First-principles data

compound, symmetry, case, method, remark, result
LaPt2Zn, Pmmn, -, r2SCAN, -, "ħω_p (intraband, unscreened) 4.50 eV; minimum principal-axis bare plasma energy ħω_p,min 1.89 eV; first (lowest) plasmon energy 11.68 eV; plasmonic FOM (−Re ε/Im ε) at 633 nm 0.15; solar absorptance of an opaque sample 42 %; T_vis of a 10 nm film 24 %"
CrB-type HfAl, -, -, r2SCAN, -, optical absorption per unit volume of a small spherical particle in water between 400 and 700 nm 15 μm²/μm³; optical absorption per unit volume of a small spherical particle in water between 700 and 1350 nm 6.2 μm²/μm³
Ca4NiSn8, Pmm2, Mössbauer hyperfine parameters of 119Sn, r2SCAN, -, mean isomer shift δ with respect to CaSnO3 or SnO2 2.29 mm/s
Gd2Co2Hg, Cmmm, -, r2SCAN, -, magnitude of the spin contribution to the gadolinium magnetic moment in the presence of SOC 7.23 μ_B; magnitude of the spin contribution to the cobalt magnetic moment in the presence of SOC 1.56 μ_B; spin contribution to the total magnetic moment with SOC 12.63 μB per formula unit
CsAgInF6, Imma, -, r2SCAN, -, hull distance 36 meV atom⁻¹; cohesive energy of the solid 3.63 eV atom⁻¹; density 4.61 g/cm³
Co4Pt, I4/m, "(110) surface, 12.0 Å film", PBEsol+DMFT, -, calculated energy gap 0.00 eV
Ba(NH3)2Se2, P-1, -, r2SCAN+rVV10, -, m*_e (∥ layers) 0.83 m_0; electron density-of-states effective mass 0.70 m_0; N_C (300 K) 1.5e+19 cm^-3; energy separation between the two lowest conduction bands 0.36 eV; m_h* 1.4 m_0; in-plane hole mass 0.95 m_0
CuCrAs2S6, C2/c, -, r2SCAN+rVV10, -, volume 20.1 Å^3/atom
Mg2Mn3O8, R-3m, -, r2SCAN+U, -, volume 10.2 Å^3/atom
BaCdBO3F, P-6, -, r2SCAN+D3(BJ)-ATM, without LO-TO splitting, ω_max(Γ) 1245 cm^-1
Ru3As2, P-3m1, -, MACE-MPA-0 (machine-learned potential), without LO-TO splitting, ω_max(Γ) 262 cm^-1
MgAg4Al, Amm2, -, r2SCAN, -, ΔH_f -0.10 eV atom⁻¹
NiOF3, C2/m, -, LDA+U, -, magnetic moment 0.40 μB per atom
C20H36N4O10, P-1, -, r2SCAN+rVV10, -, C24 1.4 GPa; C25 -4.7 GPa; C26 -9.2 GPa; C34 -3.4 GPa; C35 -21.8 GPa; C36 -7.0 GPa
Ni2Sb, P4/nmm, -, r2SCAN, -, ΔH_f -0.12 eV atom⁻¹
Cu6I5Cl, P3m1, -, r2SCAN+rVV10, -, hull distance 39 meV atom⁻¹; cohesive energy of the solid 3.01 eV atom⁻¹; density 5.83 g/cm³; formation energy per atom including spin-orbit coupling -0.216 eV atom⁻¹